Calculated properties

PET-OMAD-S (machine-learned potential) gives dhcp Ag a C44 of 38.19 GPa, a Poisson's ratio from the Hill-averaged bulk and shear moduli of 0.326, a longitudinal wave velocity of the polycrystalline aggregate of 3.998 km/s, a transverse elastic wave velocity in the polycrystal of 2.031 km/s and an elastic-constant Debye temperature TD of 265.5 K. Experimentally, Ag (3-layer polytype, Fm-3m) has a Debye temperature of 215 K (calorimetric, Debye curve fitted where Cm = half of 3R). Experimentally, Ag (Fm-3m) has a longitudinal speed of sound of 3.65 km/s (isotropic) and a transverse speed of sound of 1.61 km/s (isotropic). Experimentally, Ag (fcc, Fm-3m) has a Poisson's ratio of 0.38.
LDA predicts that KScTe2 (R-3m) has a hole effective mass mh* harmonically averaged over directions of 0.246 m0, a Hill shear modulus of 22.84 GPa, an aggregate Young's modulus Y (VRH) of 56.78 GPa, a C11 of 71.21 GPa and a C12 of 19.42 GPa.
r2SCAN gives Sr2Mn2NiSb4 (P4mm) a magnetic moment of 0.00 μB/atom.
HSE06 gives stillwellite-type SrBPO5 a calculated band gap of 7.43 eV.
r2SCAN+rVV10 predicts that elpasolite Cs2AgBiCl6 has a bulk modulus K of 32 GPa.
r2SCAN predicts that Ca3PbN (Pm-3m) has an elastic shear modulus of 39 GPa and a modulus of elasticity of 95 GPa.
r2SCAN gives W3MoO8 (P2) a heat of formation of -2.06 eV/atom.
r2SCAN predicts that Gd2LuCoS6 (P21/c) has a D_calc of 6.08 g/cc, a formation energy ΔEcp relative to the most competing phases of 100 meV atom⁻¹ and an E_coh per atom of 5.27 eV/atom.